r2SCAN gives Cr<sub>5</sub>ReB<sub>3</sub> (space group No. 46) an enthalpy of formation of -0.24 eV/atom.

r2SCAN+rVV10 predicts that BaCuS<sub>2</sub> (space group No. 129) has an enthalpy of formation of -1.39 eV/atom.

r2SCAN predicts that LiNiZrN<sub>2</sub> (space group No. 156) (without spin polarization) has an enthalpy of formation of -0.90 eV/atom.

r2SCAN+rVV10 gives CuPt-type PtAg (remark: doubtful: it includes the strain energy of another functional's geometry) an enthalpy of formation of -0.08 eV/atom.